With HSE06@PBE, we obtain for the (110) surface of Ca3BN3 in P4/mmm (5.1 Å film) a CBM depth below vacuum of 1.79 eV.
With r²SCAN, we obtain for TbTaRu₂ in Fm3̄m a mean atomic volume of 17.3 Å^3/atom.